Simulation summary

Task: estimate the r2SCAN result for NbGeSb in P4/nmm.
Answer: unit cell volume (6 atoms) 115.0 Å³

Task: estimate the PET-MAD-S 1.6 (machine-learned potential) result for Ti₆CN₅ in P3̄1m.
Answer: volume of the conventional unit cell (12 atoms) 115.0 Å³ and volume per atom 9.586 Å³

Task: estimate the r2SCAN result for KNi₂P₄ in I4/mmm.
Answer: unit cell volume (14 atoms) 238.1 Å³

Task: estimate the PBEsol result for Zr₃PtPdNiSi₃ in P6̄2m.
Answer: cell volume 287.7 Å³ and number of atoms in the cell 18